Sc3HfSn2C2 (space group P3m1), neutral missing C atom (next to 3 Hf and 3 Sc), 32-atom cell, μi = μi(pure element) / optB88-vdW (remark: doubtful: it includes the strain energy of another functional's geometry) / formation energy 3.20 eV
NbCl5 (space group C2/m), neutral missing Nb atom, under niobium-rich conditions / r²SCAN+rVV10 / formation energy 9.83 eV
Sc2Ta3C4 (space group C2/m), neutral Ta vacancy (5-fold site), 27-atom cell, from the pure elements / hybrid DFT (HSE06) (remark: doubtful: it includes the strain energy of another functional's geometry) / formation energy 6.03 eV
Fe6Ga2B (space group P31m), neutral missing Ga atom, 27-atom cell, μi = μi(pure element) / MACE-MPA-0 (machine-learned potential) / formation energy 1.86 eV
Mn2Al3Si2 (space group Cm), neutral Al vacancy (site 3 of 3), 35-atom cell, from the pure elements / MACE-MPA-0 (machine-learned potential) / formation energy 1.07 eV
RbKBrI (space group P4/mmm), neutral missing Br atom, 32-atom cell, μi = μi(pure element) / MACE-MPA-0+D3(BJ) (machine-learned potential) / formation energy 3.60 eV
SrIrIn4 (space group Pmma), neutral missing Sr atom, under strontium-rich conditions / DFT (r2SCAN) / formation energy 2.75 eV
CsSc3Cu2Te6 (space group C2/m), neutral missing Sc atom (7-fold site), 36-atom cell, μi = μi(pure element) / MACE-MPA-0 (machine-learned potential) / formation energy 3.98 eV
Ni(VO)2(PO4)2·4H2O (space group I4/m), neutral missing O atom, Wyckoff site 8h, x = 0.2, y = 0.74, z = 0, oxygen-rich growth / r²SCAN+U / formation energy 3.79 eV
BaSrCoWO6 (space group F-43m), neutral native O interstitial, 40-atom cell, μi = μi(pure element) / DFT (r2SCAN) (remark: not the ground state; doubtful: the cells may be in different spin or electronic states, so their differences needn't come from the stated change) / formation energy 0.60 eV
elpasolite Rb2NaVF6, neutral native Na interstitial, 30-atom cell, μi = μi(pure element) / DFT (PBEsol) / formation energy 0.73 eV